Simulation summary

| Formula | Space group | Functional | Result |
|---|---|---|---|
| Nb5TaC6 | C2/m | DFT (r2SCAN) | ρλ along the worst axis 9.15 ×10⁻¹⁶ Ω m² |
| ordered Zr0.5Ti0.5Au2 | P4/mmm | DFT (r2SCAN) | ρλ along the worst axis 77.0 ×10⁻¹⁶ Ω m²; transport spin polarisation -2 % |